Simulation summary

* calcium rhodium arsenide CaRhAs [P213], at 4 GPa: SCAN theoretical band gap Eg 0.0 eV
* MgGeN2 [R3m]: PET-MAD-S 1.6 (machine-learned potential) lowest ω_opt(Γ) (< 0 if imaginary) 171.7 cm⁻¹, lattice thermal conductivity at 300 K, averaged over x, y and z 53.36 W/m·K, κ_lat ⊥ c at 300 K 58.55 W/m·K, phonon thermal conductivity along the c-axis at 300 K 42.98 W/m·K, κl,avg (300 K, no isotope scattering) 60.64 W/m·K
* Pt2Ag5Au5 [Pmmm], -2% uniaxial strain along [010]: r²SCAN theoretical band gap Eg 0.0 eV
* B7N5P2 [I-4m2]: r²SCAN lowest ω_opt(Γ) (< 0 if imaginary) 216.0 cm⁻¹, lattice thermal conductivity at 300 K, averaged over x, y and z 166.7 W/m·K, κ_lat ⊥ c at 300 K 202.2 W/m·K, κl,avg (300 K, no isotope scattering) 188.3 W/m·K
* 15R-ZnS, point defect H_i: HSE06 trap level Et − Ev (+1/-1) 2.20 eV, trap depth Ec − Et (+1/-1) 1.22 eV
* Pd2PtAu intermetallic [P4/mmm]: EAM (force field) lowest ω_opt(Γ) (< 0 if imaginary) 63.55 cm⁻¹
* copper indium neptunium selenide CuInNpSe3 [Cmcm]: r2SCAN+rVV10 magnitude of the In quadrupole coupling constant 30.1 MHz, highest zero-field quadrupole resonance frequency of the In nuclei 4.88 MHz
* Na4Al3Si9O24Cl [P1]: r²SCAN average Bader volume of Na 9.5 Å³, average Bader volume of Al 3.5 Å³, average Bader volume of Si 2.7 Å³, average Bader volume of O 17.8 Å³, average Bader volume of Cl 44.1 Å³
* YPtZn2Al intermetallic [Imm2]: r²SCAN volume-normalized absorption cross section of a small nanosphere in water (400–700 nm) 21 μm²/μm³, volume-normalized absorption cross section of a small nanosphere in water (700–1350 nm) 3.8 μm²/μm³
* Sr2ZnBi2 [Ibam]: HSE06 theoretical band gap Eg 0.1 eV
* titanium indium oxide Ti2InO [P63/mmc], spin-orbit: if heavy: isotropic Eliashberg theory in r2SCAN isotropic Eliashberg Tc 14.0 K
* strontium hafnium oxide Sr4Hf3O10 [I4/mmm], at 5 GPa: PET-OMat-S+D3(BJ) (machine-learned potential) V/N 14 Å3/atom
* silver bismuth gallium sulfide Ag2BiGaS4 [Pmn21]: r²SCAN effective electron mass in the c direction 0.38 mₑ, effective electron mass in the a direction 0.55 mₑ, conduction-band effective mass along b 0.95 mₑ
* titanium tungsten carbide Ti4WC5 [R-3m]: r²SCAN shear modulus of elasticity 214 GPa, elastic modulus 514 GPa
* yttrium scandium gallium nitride YSc2GaN4 [Pmm2]: r²SCAN formation energy from the elements -1.4 eV atom⁻¹
* SrCeO3 [Pnma]: r²SCAN V/N 16 Å3/atom
* Na3PuO4 [Cmmm]: r²SCAN theoretical band gap Eg 1.2 eV
* V5Ir intermetallic [Cmmm]: SevenNet-l3i5 (machine-learned potential) lowest ω_opt(Γ) (< 0 if imaginary) 81.82 cm⁻¹
* TiRu2Ni [P4/mmm]: HSE06 (remark: doubtful: it includes the strain energy of another functional's geometry) formation energy from the elements -0.3 eV atom⁻¹
* titanium vanadium silicide Ti2VSi2 [P4/mbm]: r²SCAN shortest Si–Si bond length 2.36 Å, Ti–Si nearest-neighbor distance 2.51 Å, V–Si nearest-neighbor distance 2.53 Å
* TlInO2(OH)2 [Pm]: r²SCAN calculated density 7.51 g/cm³, formation energy ΔEcp relative to the most competing phases 13 meV atom⁻¹, cohesive energy Ec 3.79 eV atom⁻¹
* FeVMoO7 [P-1]: r2SCAN+U highest phonon frequency ω_max 1036 cm⁻¹, highest long-wavelength LO phonon frequency ωLO 1029 cm⁻¹, arithmetic mean of the phonon frequencies 395 cm⁻¹, Debye temperature from the mean phonon frequency 757 K, width of the largest phonon bandgap 177 cm⁻¹, E_ZPE 73.4 meV atom⁻¹
* iron nickel platinum germanide Fe2NiPtGe8 [Immm]: SevenNet-l3i5 (machine-learned potential) (remark: without LO-TO splitting) highest Γ-point phonon frequency 309 cm⁻¹
* C12H24Cl4CuN6O8S2 [P-1]: r2SCAN+rVV10 magnitude of the S quadrupole coupling constant 2.31 MHz, highest zero-field quadrupole resonance frequency of the S nuclei 1.18 MHz